formula & symmetry & method & result \\
\hline
Mn2ZnC & P63/mmc, #194 & r²SCAN & volume of the conventional unit cell 91.44 Å³; number of formula units Z 2 \\
SbO2 & Fm-3m & MACE-MPA-0 (machine-learned potential) & volume of the conventional unit cell 149.3 Å³; number of atoms in the cell 12 \\
SrNb2O6 & Pnma, #62 & HSE06 & volume of the conventional unit cell 473.0 Å³; number of formula units Z 4 \\
LiCoPO4 & Pnma, #62 & r2SCAN+U & volume of the conventional unit cell 283.6 Å³; number of atoms in the cell 28 \\
Y2Pt2Ni & Immm, #71 & r2SCAN+rVV10 & volume of the conventional unit cell 195.1 Å³; number of atoms in the cell 10 \\
NaCl-type CsI & - & LAK & volume of the conventional unit cell (Z = 4) 466.8 Å³ \\
RbAlO2 & P41212, #92 & PBE & volume of the conventional unit cell 258.7 Å³; number of formula units Z 4 \\
TiCoGe2 & Pmn21 & PBEsol & volume of the conventional unit cell 111.5 Å³; number of atoms in the cell 8; volume per atom 13.94 Å³ \\